* ScNiC [P4$_{2}$/mmc, No. 131]: DFT-r2SCAN volume of the unit cell (6 atoms) 77.88 Å³
* Ba6SrCa2Zn3 [Cmm2]: PET-MAD-S 1.6 (machine-learned potential) volume of the unit cell 1035 Å³, number of formula units Z 2
* CrSi2-type tantalum digermanide: rev-vdW-DF2 volume of the unit cell 149.7 Å³, number of atoms in the cell 9
* MgHg2 [P63/mmc]: r²SCAN+rVV10 volume of the unit cell 131.7 Å³, number of formula units Z 2
* CsRbNi$_{9}$In$_{11}$ [R3m, No. 160]: r²SCAN+rVV10 volume of the unit cell (hexagonal axes, Z = 3) 1380 Å³
* CsAgZrTe3 [Cmcm]: r²SCAN+rVV10 volume of the unit cell (24 atoms) 797.5 Å³
* Ti2MoCu6 [P6/mmm]: PET-MAD-S 1.6 (machine-learned potential) volume of the unit cell (Z = 1) 116.6 Å³, volume per atom 12.95 Å³
* La$_{2}$Sc$_{2}$Ge$_{2}$N [I4/mmm, No. 139]: DFT-PBEsol volume of the unit cell (14 atoms) 299.8 Å³
* Ti$_{5}$W [P4/mmm, No. 123]: optB86b-vdW volume of the unit cell (Z = 1) 99.48 Å³
* ZrSCl [Pmmn]: r²SCAN+rVV10 volume of the unit cell (6 atoms) 134.2 Å³
* YSc$_{3}$Cu$_{4}$Si$_{4}$ [C2/m, No. 12]: PET-OMat-S (machine-learned potential) volume of the unit cell 398.5 Å³, number of atoms in the cell 24
* Cu$_{2}$InCrS$_{4}$ [Pm, No. 6]: DFT-r2SCAN volume of the unit cell (Z = 1) 142.3 Å³
* ScNi$_{4}$Al [Cmmm, No. 65]: DFT-r2SCAN volume of the unit cell (12 atoms) 156.0 Å³
* Y$_{3}$Zn$_{2}$N$_{4}$ [R$\bar{3}$m, No. 166]: DFT-r2SCAN volume of the unit cell (hexagonal axes) 360.2 Å³, number of atoms in the cell 27
* LuRhH$_{6}$ [R$\bar{3}$m, No. 166]: revTPSS (remark: doubtful: the result may have an error that comes from the set-up or the analysis) volume of the unit cell (hexagonal axes) 172.5 Å³, number of atoms in the cell 24
* Mg$_{2}$Hg [Pnma, No. 62]: DFT-PBEsol volume of the unit cell 249.1 Å³, number of formula units Z 4
* CdSnO$_{2}$ [P4/mmm, No. 123]: DFT-PBE volume of the unit cell 60.70 Å³, number of formula units Z 1
* Sc$_{3}$Ru$_{2}$Ga [P4/mmm, No. 123]: TM volume of the unit cell (Z = 1) 101.9 Å³
* Al$_{2}$B$_{2}$P$_{3}$As [P3m1, No. 156]: DFT-PBEsol volume of the unit cell 129.7 Å³, number of atoms in the cell 8
* HfZrGe$_{2}$O$_{8}$ [P$\bar{4}$2m, No. 111]: DFT-r2SCAN volume of the unit cell 126.9 Å³, number of formula units Z 1, volume per atom 10.57 Å³
* MnCo$_{3}$ [Pm$\bar{3}$m, No. 221]: MEAM (force field) volume of the unit cell (Z = 1) 44.66 Å³
* SrLiAs [P6$_{3}$/mmc, No. 194]: DFT-r2SCAN volume of the unit cell (Z = 2) 142.3 Å³
* Rb (elemental rubidium) [I4/mmm, No. 139]: DFT-PBEsol volume of the unit cell 172.0 Å³, number of atoms in the cell 2
* Ca$_{2}$Pb (dicalcium plumbide) [Fm$\bar{3}$m, No. 225]: DFT-r2SCAN volume of the unit cell 437.0 Å³, number of formula units Z 4
* Ni$_{3}$In$_{2}$Bi$_{2}$ [C2/m, No. 12]: SevenNet-0 (machine-learned potential) volume of the unit cell 275.4 Å³, number of atoms in the cell 14
* Sn$_{6}$SbTe$_{3}$S$_{2}$ [C2/m, No. 12]: r²SCAN+rVV10 volume of the unit cell (24 atoms) 681.1 Å³
* CuTl$_{2}$PS$_{2}$ [I$\bar{4}$m2, No. 119]: WC volume of the unit cell 288.9 Å³, number of formula units Z 2
* ScCoAs [P-62m]: DFT-r2SCAN volume of the unit cell 136.1 Å³, number of formula units Z 3
* CaFeC [P4/nmm]: r²SCAN+rVV10 volume of the unit cell 96.00 Å³, number of atoms in the cell 6
* In$_{2}$Hf$_{2}$O$_{7}$ [C2/m, No. 12]: SevenNet-l3i5 (machine-learned potential) volume of the unit cell 343.0 Å³, number of formula units Z 2
* Rb$_{2}$CsNbS$_{4}$ [I$\bar{4}$2m, No. 121]: SG4 volume of the unit cell (Z = 2) 652.7 Å³, volume per atom 40.79 Å³
* Pb2TiVO6 [I4mm]: r²SCAN+U volume of the unit cell 269.8 Å³, number of atoms in the cell 20, volume per atom 13.49 Å³